We ran r2SCAN meta-GGA on Nb2(PO4)3 in C2/c and found that its mean Bader charge (Nb) is 2.87 e, its mean Bader charge (P) is 3.92 e and its mean Bader charge (O) is -1.46 e.
When K2CoS2 in Ibam is calculated with r2SCAN+rVV10, the mean Bader charge (K) is 0.80 e, the mean Bader charge (Co) is 0.83 e and the mean Bader charge (S) is -1.22 e.
When Ni2Rh in Cmcm is calculated with r2SCAN meta-GGA, the mean Bader charge (Ni) is 0.13 e and the mean Bader charge (Rh) is -0.26 e.
When VMnCoRu in No. 216 is calculated with r2SCAN meta-GGA, the mean Bader charge (V) is 1.10 e, the mean Bader charge (Mn) is 0.54 e, the mean Bader charge (Co) is -0.46 e and the mean Bader charge (Ru) is -1.17 e.
When Nb₄Ru₄Ir in No. 139 is calculated with r2SCAN meta-GGA, the mean Bader charge (Nb) is 0.96 e, the mean Bader charge (Ru) is -0.70 e and the mean Bader charge (Ir) is -1.03 e.
We ran r2SCAN meta-GGA on Ca₄PtAgAu₂ in No. 166 and found that its mean Bader charge (Ca) is 1.37 e, its mean Bader charge (Pt) is -1.74 e, its mean Bader charge (Ag) is -0.93 e and its mean Bader charge (Au) is -1.41 e.
We ran r2SCAN meta-GGA on Ba₆Mg₇H₂₆ in No. 71 and found that its mean Bader charge (Ba) is 1.45 e, its mean Bader charge (Mg) is 1.66 e and its mean Bader charge (H) is -0.78 e.
We ran r2SCAN+rVV10 on Mg₂TeI₂ in No. 166 and found that its mean Bader charge (Mg) is 1.66 e, its mean Bader charge (Te) is -1.64 e and its mean Bader charge (I) is -0.84 e.
When C₁₆H₁₇ClO₆ in No. 5 is calculated with r2SCAN+rVV10, the mean Bader charge (C) is 0.31 e, the mean Bader charge (H) is 0.14 e, the mean Bader charge (O) is -1.19 e and the mean Bader charge (Cl) is -0.30 e.
We ran r2SCAN meta-GGA on K₂PaTe₃O₁₂ in No. 166 and found that its mean Bader charge (K) is 0.93 e, its mean Bader charge (Pa) is 3.00 e, its mean Bader charge (Te) is 3.32 e and its mean Bader charge (O) is -1.23 e.
We ran r2SCAN meta-GGA on CaRh₄P₂ in No. 136 and found that its mean Bader charge (Ca) is 1.40 e, its mean Bader charge (Rh) is -0.20 e and its mean Bader charge (P) is -0.29 e.
We ran r2SCAN+rVV10 on K₄Br₂ClF in No. 74 and found that its mean Bader charge (K) is 0.85 e, its mean Bader charge (Br) is -0.83 e, its mean Bader charge (Cl) is -0.84 e and its mean Bader charge (F) is -0.89 e.
We ran r2SCAN+rVV10 on Cs3GaSe3 in C2/m and found that its mean Bader charge (Cs) is 0.78 e, its mean Bader charge (Ga) is 1.05 e and its mean Bader charge (Se) is -1.13 e.
We ran r2SCAN+rVV10 on Cs₄Cl₃F in No. 65 and found that its mean Bader charge (Cs) is 0.86 e, its mean Bader charge (Cl) is -0.85 e and its mean Bader charge (F) is -0.90 e.
We ran r2SCAN+U+rVV10 on BiMnCl₆ in No. 5 and found that its mean Bader charge (Bi) is 1.76 e, its mean Bader charge (Mn) is 1.61 e and its mean Bader charge (Cl) is -0.56 e.
When Sc6Pt5Ga in P2/m is calculated with r2SCAN meta-GGA, the mean Bader charge (Sc) is 1.65 e, the mean Bader charge (Pt) is -1.83 e and the mean Bader charge (Ga) is -0.74 e.